First-principles data

At the PBE level, In5B2P4As3 (space group R3m) shows a unit cell volume (hexagonal axes) of 984.4 Å³, a number of formula units Z of 3 and a volume per atom of 23.44 Å³.

At the TPSS level, TaIrSi (tantalum iridium silicide) (space group #216) shows a unit cell volume of 207.9 Å³ and a number of atoms in the cell of 12.